DFT results

ScRh2CuB (space group P4/mmm) by LDA -> DOS within ~0.2 eV of EF 0.326 states/eV per atom
KAsO2 (space group Pbcm), at 300 K by r2SCAN -> κL along a in a single 100 nm grain 0.55 W/(m·K), lattice thermal conductivity κL of an individual 100 nm crystallite along the b axis 1.2 W/(m·K), lattice contribution to the thermal conductivity along c within one grain of size 100 nm 4.5 W/(m·K)
hexagonal WS2 (0001) with a rhombohedral Y6WO12 (11-20) overlayer by r2SCAN+rVV10 -> work of separation per unit area 0.433 J/m², minimum interfacial distance 2.86 Å, interface dipole potential step ΔV -0.381 eV
UTiF6 (space group Immm) by r2SCAN+U -> a-axis hole mass mh,a 21 m0, m*h,b 24 m0, hole effective mass along [001] 30 m0